First-principles data

Na2Li7As3 (I4/mmm, #139) by PBEsol, of the electrons alone, at long wavelengths -> refractive index 2.854, birefringence 0.006